formula; symmetry; system; functional; result
PtSnSe4; P2/m; at 300 K; r2SCAN+rVV10; "median free path (heat carriers) 61 nm; median speed (heat carriers) 2.3 km/s; median lifetime (heat carriers) 22 ps"
CaHfGeO5; C2/c; -; r2SCAN shifted to the HSE06 gap; "refractive index at 589 nm (nearly perpendicular to the bc plane) 1.82; refractive index at 589 nm (along b) 1.86; refractive index at 589 nm (at 4° from c) 1.88"
tetragonal CdZnSn2Sb4; I-4, no. 82; -; r2SCAN+rVV10; magnetic moment 0.0 μB per atom
orthorhombic Mg6ZrBi; Amm2, no. 38; -; r2SCAN; states at Fermi level with spin-orbit coupling 0.35 per eV per atom